DFT results

PmYCl3 (C2/m) / HSE06 (remark: 4f levels left out) / calculated energy band gap 1.1 eV
FeIn2TeSe3 (P1, no. 1) / HSE06 / calculated energy band gap 2.0 eV
KHfS2 (R-3m) / HSE12s / calculated energy band gap 0.0 eV
Mg3IrO6 (Ia-3, no. 206) / HSE06 / calculated energy band gap 2.0 eV